At the MACE-MPA-0 (machine-learned potential) level, orthorhombic Cu2FeSnS4 [Fmm2] shows a conventional cell volume of 644.0 Å³ and a number of formula units Z of 4.
According to DFT-PBEsol, monoclinic In2AlP2As [Cm] has a unit cell volume of 587.2 Å³ and a number of formula units Z of 4.
At the DFT-PBE level, rhombohedral RuCo2NiSi8 [R3m] shows a conventional cell volume (hexagonal axes, Z = 3) of 485.6 Å³.
According to SevenNet-0 (machine-learned potential), Si2CGe [P3m1] (remark: doubtful: it relaxed to a cell whose proportions differ from the given one's by over 8%) has a volume of the unit cell of 59.12 Å³, a number of atoms in the cell of 4 and a volume per atom of 14.78 Å³.
According to r2SCAN+rVV10, tetragonal LaRuSi [P4/nmm] has a unit cell volume (Z = 2) of 127.5 Å³.
At the DFT-r2SCAN level, tetragonal AuAs [I4/mmm] shows a volume of the unit cell of 162.3 Å³ and a number of atoms in the cell of 8.
According to DFT-r2SCAN, SrCaTi2O6 [Imm2] has a cell volume of 232.7 Å³ and a number of formula units Z of 2.
According to DFT-PBEsol, tetragonal CaIr4B4 [P42/n] has a unit cell volume (Z = 2) of 225.9 Å³.